First-principles data

crystal  space group  method  result
MoH  P4<sub>2</sub>/mmc  MACE-MPA-0 (machine-learned potential)  cell volume (4 atoms) 38.18 Å³; volume per atom 9.544 Å³
Cr<sub>2</sub>OsO<sub>6</sub>  P4<sub>2</sub>/mnm  r²SCAN+U  unit cell volume (Z = 2) 183.4 Å³
MgIrGe  Pnma  r²SCAN  cell volume V 196.0 Å³; number of formula units Z 4; volume per atom 16.33 Å³
Ni<sub>6</sub>BSn<sub>2</sub>  Fm-3m  GGA-PBEsol  unit cell volume (Z = 4) 426.3 Å³
CsCaNi4As4  P4/mmm  GGA-PBE  volume of the conventional unit cell 202.2 Å³; number of atoms in the cell 10; volume per atom 20.22 Å³
CdHfO<sub>3</sub> (cadmium hafnate)  C2/m  SevenNet-l3i5 (machine-learned potential)  cell volume (20 atoms) 283.6 Å³
Ga<sub>4</sub>SeS<sub>3</sub>  Cmmm  r²SCAN  cell volume 294.8 Å³; number of formula units Z 2
La<sub>2</sub>C  R-3m  r²SCAN  volume of the unit cell (hexagonal axes, 9 atoms) 254.2 Å³; volume per atom 28.24 Å³
MoTeSe  Pm  r²SCAN+rVV10  volume of the unit cell 141.6 Å³; number of atoms in the cell 6
rock-salt zirconium carbide  -  GGA-PBEsol  volume of the unit cell 101.7 Å³; number of atoms in the cell 8
Cd<sub>3</sub>ZnTe<sub>4</sub>  P-43m  PET-OMat-S (machine-learned potential)  volume of the unit cell 276.5 Å³; number of formula units Z 1
Fe<sub>3</sub>CoPt<sub>2</sub>  P2/m  PET-OMat-S (machine-learned potential)  unit cell volume 79.02 Å³; number of formula units Z 1
Rb<sub>4</sub>PbBr<sub>6</sub>  R-3c  r²SCAN+rVV10  cell volume V (hexagonal axes, 66 atoms) 2467 Å³
Ti<sub>2</sub>CSb  P6<sub>3</sub>/mmc  rev-vdW-DF2  conventional cell volume 118.9 Å³; number of formula units Z 2; volume per atom 14.87 Å³
Ba<sub>2</sub>HgSb<sub>2</sub>  Ibam  GGA-PBE  cell volume 777.2 Å³; number of formula units Z 4
FeOCl-type zirconium nitride chloride  -  vdW-DF2  volume of the conventional unit cell 126.0 Å³; number of formula units Z 2
Ta<sub>4</sub>OsSb<sub>4</sub>  I4/m  r²SCAN+rVV10  volume of the unit cell 382.9 Å³; number of formula units Z 2
B4PAsSb2  R3m  HSE06  unit cell volume (hexagonal axes) 364.5 Å³; number of formula units Z 3
RbHgP  P4/nmm  LDA  volume of the unit cell 156.3 Å³; number of atoms in the cell 6
TaNbMoS<sub>6</sub>  Cm  r²SCAN+D3(BJ)  unit cell volume (18 atoms) 348.6 Å³; volume per atom 19.36 Å³
In<sub>3</sub>GaP<sub>4</sub>  P-4m2  r²SCAN  cell volume 194.5 Å³; number of formula units Z 1
Ta2O5  Pbam  r²SCAN  conventional cell volume (14 atoms) 241.7 Å³; volume per atom 17.27 Å³
1T-platinum ditelluride  -  SevenNet-l3i5 (machine-learned potential)  cell volume V (Z = 1) 78.37 Å³
fcc copper  -  CHGNet 0.3.0 (machine-learned potential)  conventional cell volume (4 atoms) 47.32 Å³; volume per atom 11.83 Å³
K2AlGaSe4  I-4  r²SCAN  unit-cell volume 460.0 Å³; number of formula units Z 2
Na<sub>2</sub>Ni<sub>3</sub>TiO<sub>6</sub>  C2/m  r²SCAN  unit cell volume 233.5 Å³; number of atoms in the cell 24
FeCo<sub>4</sub>Ni  P3m1  EAM (force field)  unit-cell volume (Z = 1) 66.94 Å³
IrPd3  Pm-3m  GGA-PBEsol  unit cell volume (Z = 1) 57.50 Å³; volume per atom 14.37 Å³
RuNiGaAl  Pmmm  optB86b-vdW  unit cell volume 51.06 Å³; number of formula units Z 1; volume per atom 12.77 Å³
TaNbMo<sub>6</sub>  P4/mmm  MS0  conventional cell volume 127.9 Å³; number of formula units Z 1
LaIrPtSi<sub>2</sub>  P4/nmm  r²SCAN  cell volume V (Z = 2) 178.5 Å³
PdNi<sub>3</sub>Ge<sub>2</sub>  P4mm  GGA-PBEsol  conventional cell volume (6 atoms) 76.22 Å³; volume per atom 12.70 Å³